Sn2ClF3 in P213 by r2SCAN -> vib. entropy (50 K) 36.0 J/(mol K), vib. entropy (100 K) 85.8 J/(mol K), vib. entropy (200 K) 161.4 J/(mol K), vib. entropy (298 K) 213.6 J/(mol K), vib. entropy (600 K) 313.8 J/(mol K), vib. entropy (1000 K) 388.8 J/(mol K)
aluminum monoselenide (AlSe) in P63/mmc by r2SCAN+rVV10 -> vib. entropy (50 K) 7.8 J/(mol K), vib. entropy (100 K) 21.0 J/(mol K), vib. entropy (200 K) 43.8 J/(mol K), vib. entropy (298 K) 60.8 J/(mol K), vib. entropy (600 K) 93.6 J/(mol K), vib. entropy (1000 K) 118.6 J/(mol K)
Mg2Co3CrS8 in R-3m by r2SCAN -> vib. entropy (50 K) 13 J/(mol K), vib. entropy (100 K) 64 J/(mol K), vib. entropy (200 K) 197 J/(mol K), vib. entropy (298 K) 309 J/(mol K), vib. entropy (600 K) 533 J/(mol K), vib. entropy (1000 K) 708 J/(mol K)
Li5CrCl8 in Cmmm by r2SCAN+U -> vib. entropy (50 K) 31 J/(mol K), vib. entropy (100 K) 118 J/(mol K), vib. entropy (200 K) 286 J/(mol K), vib. entropy (298 K) 407 J/(mol K), vib. entropy (600 K) 641 J/(mol K), vib. entropy (1000 K) 816 J/(mol K)
CuInGeS4 in I-4 by r2SCAN -> vib. entropy (50 K) 27.3 J/(mol K), vib. entropy (100 K) 74.9 J/(mol K), vib. entropy (200 K) 156.1 J/(mol K), vib. entropy (298 K) 215.6 J/(mol K), vib. entropy (600 K) 331.1 J/(mol K), vib. entropy (1000 K) 418.6 J/(mol K)
Rb3MnCl5 in I4/mcm by r2SCAN+U+rVV10 -> vib. entropy (50 K) 81.0 J/(mol K), vib. entropy (100 K) 184.5 J/(mol K), vib. entropy (200 K) 318.6 J/(mol K), vib. entropy (298 K) 403.2 J/(mol K), vib. entropy (600 K) 557.1 J/(mol K), vib. entropy (1000 K) 671.4 J/(mol K)
Cr2HfS4 in C2/m by r2SCAN -> vib. entropy (50 K) 14.0 J/(mol K), vib. entropy (100 K) 54.6 J/(mol K), vib. entropy (200 K) 136.5 J/(mol K), vib. entropy (298 K) 196.7 J/(mol K), vib. entropy (600 K) 312.2 J/(mol K), vib. entropy (1000 K) 400.4 J/(mol K)
cubic lithium bismuthide (Li3Bi) by r2SCAN -> vib. entropy (50 K) 18.0 J/(mol K), vib. entropy (100 K) 44.0 J/(mol K), vib. entropy (200 K) 89.6 J/(mol K), vib. entropy (298 K) 123.6 J/(mol K), vib. entropy (600 K) 189.2 J/(mol K), vib. entropy (1000 K) 239.2 J/(mol K)
γ-TiCu by r2SCAN -> vib. entropy (50 K) 3.8 J/(mol K), vib. entropy (100 K) 16.6 J/(mol K), vib. entropy (200 K) 41.4 J/(mol K), vib. entropy (298 K) 59.0 J/(mol K), vib. entropy (600 K) 92.4 J/(mol K), vib. entropy (1000 K) 117.6 J/(mol K)
Ba3CaIr2O9 in C2/c by r2SCAN -> vib. entropy (50 K) 45 J/(mol K), vib. entropy (100 K) 129 J/(mol K), vib. entropy (200 K) 274 J/(mol K), vib. entropy (298 K) 388 J/(mol K), vib. entropy (600 K) 622 J/(mol K), vib. entropy (1000 K) 807 J/(mol K)
La2CuFeO6 in R-3 by r2SCAN+U -> vib. entropy (50 K) 16 J/(mol K), vib. entropy (100 K) 58 J/(mol K), vib. entropy (200 K) 149 J/(mol K), vib. entropy (298 K) 224 J/(mol K), vib. entropy (600 K) 380 J/(mol K), vib. entropy (1000 K) 503 J/(mol K)
K4Re2OCl10 in I4/mmm by r2SCAN+rVV10 -> vib. entropy (50 K) 94 J/(mol K), vib. entropy (100 K) 240 J/(mol K), vib. entropy (200 K) 462 J/(mol K), vib. entropy (298 K) 614 J/(mol K), vib. entropy (600 K) 896 J/(mol K), vib. entropy (1000 K) 1110 J/(mol K)